Sr6PoSe5 (C2/m) by r2SCAN+rVV10 -> E$_{hull}$ 23 meV/atom, E$_{coh}$ 4.56 eV per atom, mass per unit volume 4.90 g/cm³, ΔH$_f$ (incl. SOC) -2.241 eV per atom
C12H17NO3 (P-1) by r2SCAN+rVV10 -> E$_{hull}$ 114 meV/atom, E$_{coh}$ 4.71 eV per atom, mass per unit volume 1.42 g/cm³
natroxalate (sodium oxalate) by r²SCAN -> E$_{hull}$ 22 meV/atom, E$_{coh}$ 5.24 eV per atom, mass per unit volume 2.39 g/cm³
actinium iron nitride (AcFeN$_2$) (P3$_1$21, #152) by r²SCAN -> E$_{hull}$ 0.0 meV/atom, E$_{coh}$ 5.38 eV per atom, mass per unit volume 8.15 g/cm³, ΔH$_f$ (incl. SOC) -0.937 eV per atom
CaNiP2O7 (P21/c, No. 14) by r2SCAN+U -> E$_{hull}$ 27 meV/atom, mass per unit volume 3.59 g/cm³
AmTl$_2$P$_4$O$_{12}$ (I$\bar{4}$, #82) by r²SCAN -> E$_{hull}$ 41 meV/atom, E$_{coh}$ 5.14 eV per atom, mass per unit volume 5.43 g/cm³, ΔH$_f$ (incl. SOC) -2.261 eV per atom
InCrCl2F (P4/mmm) by r2SCAN+U -> E$_{hull}$ 23 meV/atom, mass per unit volume 4.00 g/cm³
CuCoCrO4 (P4122) by r2SCAN+U (remark: One compound that might be among its lowest competing phases, Cu5Co19O32 (structure by analogy, space group R3m, with 56 atoms in its primitive cell), went uncalculated, so the energy above the hull may be too low) -> E$_{hull}$ 39 meV/atom
Bi4GeTe6S (P-3m1) by r2SCAN+rVV10 -> E$_{hull}$ 18 meV/atom, E$_{coh}$ 2.95 eV per atom, mass per unit volume 7.33 g/cm³, ΔH$_f$ (incl. SOC) -0.185 eV per atom
lanthanum copper titanium oxide (La$_2$CuTiO$_6$) (P2$_1$/c, #14) by r²SCAN -> E$_{hull}$ 29 meV/atom, E$_{coh}$ 6.42 eV per atom, mass per unit volume 6.54 g/cm³
K4ScPu3O12 (I4/m) by r2SCAN+U -> E$_{hull}$ 52 meV/atom, mass per unit volume 6.32 g/cm³
LuNbO$_4$ (lutetium niobate) (C2/m, #12) by r²SCAN -> E$_{hull}$ 85 meV/atom, E$_{coh}$ 7.03 eV per atom, mass per unit volume 6.21 g/cm³